Simulation summary

| crystal | space group | theory | result | experiment |
|---|---|---|---|---|
| NaLiAg2I4 | I-4, #82 | r²SCAN+rVV10 shifted to the HSE06 gap | n_o(589 nm) 1.98; n_c(589 nm) 1.99 | - |
| CaSnSe3 | R-3 | r²SCAN+rVV10 shifted to the HSE06 gap | n_o(589 nm) 3.53; n_c(589 nm) 3.59 | - |
| SrWO4 | P2_1/c, #14 | r²SCAN shifted to the HSE06 gap | refractive index at 589 nm for light polarized along b 1.87; refractive index at 589 nm nearly normal to the ab plane 1.88; n(589 nm) at 7° from the a axis 1.93 | SrWO4 (scheelite, I41/a): refractive index = 1.8897 (single crystal, at 632.8 nm, in the basal plane, minimum deviation prism) |
| Tl2CuHgBr6 | C2/m | r²SCAN+rVV10 shifted to the HSE06 gap | refractive index at 589 nm for light polarized along b 1.14; index of refraction at 589 nm for light polarized 20° from the c-axis 2.05; n(589 nm) at 10° from the a axis 2.35 | - |